Computed values

Mg2Ta3Be12C10 (space group P4/mmm) / DFT-PBEsol / magnetic moment per formula unit: 0.00 μB
CoNi3 (space group P-6m2, hexagonal) / DFT-PBEsol / net magnetic moment: 3.49 μB per formula unit
Ge2Te3 (space group R-3m) / rev-vdW-DF2 / total spin moment: 0.00 μB/formula unit
HoTlS2 (space group R-3m, rhombohedral) / OFR2 (remark: not the ground state) / net moment: 3.98 μB/formula unit
Mn2FeSSe2 (space group P3m1, trigonal) / DFT-PBEsol (remark: another spin order may be lower) / total magnetic moment: 9.91 μB/formula unit
Y3Co7Ni2 (space group R-3m, rhombohedral) / DFT (LDA) / magnetic moment: 5.91 μB per formula unit
SrCu2Al (space group R-3m, rhombohedral) / DFT-PBE / net magnetic moment: 0.00 μB/formula unit
Ga2SeS (space group P-3m1, trigonal) / r2SCAN+D4 / total spin moment: 0.00 μB/formula unit
CaNdAlO4 (space group I4mm, tetragonal) / DFT-r2SCAN (remark: 4f moments left out) / magnetic moment per formula unit: 0.00 μB
Bi2MnFeO6 (space group Pm, monoclinic) / r2SCAN+U+rVV10 / magnetic moment per formula unit: 0.00 μB
PtTe (space group R-3m) / r2SCAN+rVV10 / total spin moment: 0.00 μB per formula unit
Cs2TaF7 (space group P1, triclinic) / DFT-r2SCAN / total spin moment per formula unit: 0.00 μB
Nb2AlC MAX phase (space group P63/mmc, hexagonal) / r2SCAN+rVV10 / net magnetic moment: 0.00 μB/formula unit
LaSiPS2 (space group Cc) / DFT-r2SCAN / magnetic moment per formula unit: 0.00 μB
La2MnNiO6 (space group P21/c) / DFT-PBEsol / net magnetic moment: 5.0 μB per formula unit
AuFeClBr3 (space group P1, triclinic) / r2SCANh / magnetic moment per formula unit: 0.00 μB
BaNd2NiO5 (space group Immm) / r2SCAN+U (remark: 4f moments left out) / net magnetic moment: 0.00 μB per formula unit
Sc3TeSe (space group P21/m, monoclinic) / DFT-r2SCAN / net moment: 0.00 μB/formula unit
Li2ThO3 (space group Immm, orthorhombic) / DFT-r2SCAN / magnetic moment: 0.00 μB/formula unit
MnFe2Si (space group Fm-3m) / DFT-r2SCAN (remark: other calculations of this phase find no net moment) / magnetic moment: 6.35 μB per formula unit
CsZr8W44Bi8 (space group P4/mmm, tetragonal) / r2SCAN+rVV10 / total magnetic moment: 0.00 μB per formula unit
YTe2 (space group P-3m1) / r2SCAN+D4 / magnetic moment per formula unit: 0.00 μB
Nd2Hf2O7 pyrochlore / DFT-r2SCAN (remark: 4f moments left out) / magnetic moment: 0.00 μB per formula unit
SrY2Al2O7 (space group I4/mmm) / DFT-r2SCAN / total spin moment: 0.00 μB/formula unit
Li2PbSiS4 (space group I-42m, tetragonal) / DFT-r2SCAN / total magnetic moment: 0.00 μB per formula unit
TiNbO4 (space group I-4m2, tetragonal) / SCAN / total spin moment: 0.74 μB/formula unit
Yb2Ni3B6 (space group Cmmm, orthorhombic) / DFT-r2SCAN / total spin moment: 0.00 μB/formula unit
Zn3NiO4 (space group Cmc21, orthorhombic) / r2SCAN+U / magnetic moment per formula unit: 0.00 μB
U9Ge2C8 (space group I4/mmm) / DFT-PBE / total spin moment: 6.03 μB per formula unit
GaAl4As5 (space group R3m, rhombohedral) / DFT-r2SCAN / net magnetic moment: 0.00 μB/formula unit
Be2Al2O5 (space group P2221, orthorhombic) / DFT-r2SCAN / magnetic moment per formula unit: 0.00 μB
ScGeSe3 (space group P-31m, trigonal) / r2SCAN+rVV10 / total magnetic moment: 0.00 μB/formula unit